Calculated properties

[r2SCAN+rVV10] TlAgCd2Te4 [#31]: total spin moment = 0.00 μB/formula unit
[r2SCAN] MnSn2S4 [#74]: net magnetic moment = 4.28 μB per formula unit
[r2SCAN] TlBa4InTa2O12 [#83]: magnetic moment = 0.00 μB/formula unit
[r2SCAN] Zn3GaAl4 [#160]: total magnetic moment = 0.00 μB per formula unit
[r2SCAN+rVV10] MgBeSi2N4 [#82]: magnetic moment = 0.00 μB per formula unit
[vdW-DF-cx] CeRhAs [#62]: magnetic moment = 0.00 μB/formula unit
[PBE0] Sr2PbMnO6 [#164] (remark: not the ground state): net magnetic moment = 3.0 μB/formula unit
[r2SCAN+rVV10] ZnGaIO6 [#102]: total magnetic moment = 0.00 μB per formula unit